{"compound": "Ta2CSi", "space_group": "Pmn21", "method": "PBEsol", "conventional cell volume [Å³]": 110.8, "number of atoms in the cell": 8}
{"compound": "cesium potassium platinum phosphide CsKPtP2", "space_group": "Pc", "method": "r2SCAN", "conventional cell volume (Z = 2) [Å³]": 370.7, "volume per atom [Å³]": 37.07}
{"compound": "SnSiC", "space_group": "Imm2", "method": "r2SCAN+D3(BJ)", "conventional cell volume [Å³]": 203.9, "number of formula units Z": 4}
{"compound": "LaRh6Ge3Si", "space_group": "P-6m2", "method": "r2SCAN", "conventional cell volume [Å³]": 170.1, "number of formula units Z": 1, "volume per atom [Å³]": 15.46}
{"compound": "silver(I) hexafluoroantimonate", "space_group": "Fm-3m", "method": "PBEsol", "conventional cell volume [Å³]": 631.8, "number of atoms in the cell": 32}
{"compound": "indium gallium nitride InGaN2", "space_group": "P3m1", "method": "MACE-MPA-0 (machine-learned potential)", "conventional cell volume (4 atoms) [Å³]": 55.32}
{"compound": "yttrium vanadium gallium oxide Y4V3GaO12", "space_group": "P-1", "method": "MACE-MPA-0 (machine-learned potential)", "conventional cell volume (Z = 1) [Å³]": 233.2}
{"compound": "barium lead tin fluoride BaPbSnF6", "space_group": "P4/nmm", "method": "r2SCAN+rVV10", "conventional cell volume [Å³]": 303.1, "number of atoms in the cell": 18}
{"compound": "Ag2BeSiTe4", "space_group": "I-4", "method": "r2SCAN+rVV10", "conventional cell volume [Å³]": 441.8, "number of atoms in the cell": 16}
{"compound": "Cr3Si-type Ti3Hg", "method": "PBE", "conventional cell volume (8 atoms) [Å³]": 140.2}
{"compound": "perovskite-type Mn4C", "space_group": "Pm-3m", "method": "optB86b-vdW", "remark": "doubtful", "conventional cell volume [Å³]": 52.76, "number of atoms in the cell": 5}
{"compound": "Ir5CuAl4 intermetallic", "space_group": "P4/mmm", "method": "N12", "conventional cell volume (Z = 1) [Å³]": 132.2, "volume per atom [Å³]": 13.22}
{"compound": "alpha-lanthanum(III) sulfide", "method": "RPBE", "conventional cell volume (20 atoms) [Å³]": 520.0}
{"compound": "Mg6AgIn3", "space_group": "P21/m", "method": "r2SCAN+rVV10", "conventional cell volume (20 atoms) [Å³]": 427.8}
{"compound": "yttrium palladium silicide YPdSi2", "space_group": "R-3m", "method": "MACE-MPA-0 (machine-learned potential)", "conventional cell volume (hexagonal axes) [Å³]": 216.6, "number of atoms in the cell": 12}
{"compound": "NbMg intermetallic", "space_group": "Pm-3m", "method": "PBE", "conventional cell volume (Z = 1) [Å³]": 37.71, "volume per atom [Å³]": 18.86}
{"compound": "CaGeSiO5", "space_group": "C2/c", "method": "HSE06", "conventional cell volume (Z = 4) [Å³]": 346.9}
{"compound": "Sr2Mg5Zn5 intermetallic", "space_group": "Pmmm", "method": "r2SCAN", "conventional cell volume (12 atoms) [Å³]": 266.0, "volume per atom [Å³]": 22.17}
{"compound": "Y16Mg3Ni4Al intermetallic", "space_group": "R3m", "method": "r2SCAN", "conventional cell volume (hexagonal axes, 72 atoms) [Å³]": 1900}
{"compound": "Co9B2CSn3", "space_group": "P-3m1", "method": "PET-OMat-S (machine-learned potential)", "conventional cell volume (Z = 1) [Å³]": 172.3}
{"compound": "CaVPt2Sn intermetallic", "space_group": "I-4m2", "method": "PBEsol", "conventional cell volume [Å³]": 196.0, "number of atoms in the cell": 10}
{"compound": "tungsten molybdenum sulfide WMoS6", "space_group": "P4/mmm", "method": "PBEsol", "conventional cell volume [Å³]": 199.1, "number of atoms in the cell": 8}
{"compound": "Hf6O11S", "space_group": "P21/c", "method": "r2SCAN", "conventional cell volume [Å³]": 856.8, "number of atoms in the cell": 72, "volume per atom [Å³]": 11.90}
{"compound": "Pd2NiAl3", "space_group": "P4/mmm", "method": "r2SCAN", "conventional cell volume [Å³]": 80.40, "number of atoms in the cell": 6, "volume per atom [Å³]": 13.40}